Simulation summary

## Co3Ir3W2 (space group P-6m2), -0.75% biaxial strain in the (11-20) plane
PBEsol+DMFT results
γ: 24.088 mJ/(mol K²)

## Mg6CdZnO8 (space group P4/mmm)
r²SCAN results
molar heat capacity at constant volume at 50 K: 21 J/(mol K)
molar heat capacity at constant volume at 100 K: 104 J/(mol K)
molar heat capacity at constant volume at 200 K: 248 J/(mol K)
molar heat capacity at constant volume at 298 K: 315 J/(mol K)
molar heat capacity at constant volume at 600 K: 374 J/(mol K)
molar heat capacity at constant volume at 1000 K: 390 J/(mol K)

## Hf2PZn (space group P2_1/m)
r²SCAN results
hull distance: 61 meV per atom
cohesive energy of the solid: 5.23 eV per atom
N(EF): 0.45 per eV per atom
unrenormalised electronic heat capacity coefficient: 4.24 mJ/(mol K²)
density: 11.15 g/cm³
DFT+SOC formation energy: -0.835 eV per atom

## AuC2Cr4Ga (space group P-6m2), (11-20)-oriented surface, 4.3 Å film
PBEsol+DMFT results
γ: 73.112 mJ/(mol K²)

## LaNiCuAl5 (space group Imm2)
r²SCAN results
hull distance: 0.0 meV per atom
cohesive energy of the solid: 4.34 eV per atom
N(EF): 0.30 per eV per atom
unrenormalised electronic heat capacity coefficient: 5.60 mJ/(mol K²)
density: 4.77 g/cm³

## amorphous Ta0.65Hf0.35O2.325
r²SCAN+rVV10 results
remark: a learned potential made the glass
phonon entropy at room temperature: 2.44 k_B per atom
zero-point energy (ZPE): 70.8 meV per atom

## Co3PdRh (space group Cmcm)
r²SCAN results
hull distance: 77 meV per atom
cohesive energy of the solid: 4.69 eV per atom
N(EF): 0.75 per eV per atom
unrenormalised electronic heat capacity coefficient: 8.85 mJ/(mol K²)
density: 10.25 g/cm³

## AgBr4Cl2Cs2Cu (space group I4/mmm)
r²SCAN+rVV10 results
hull distance: 13 meV per atom
cohesive energy of the solid: 2.96 eV per atom
N(EF): 0.07 per eV per atom
unrenormalised electronic heat capacity coefficient: 1.6 mJ/(mol K²)
density: 4.70 g/cm³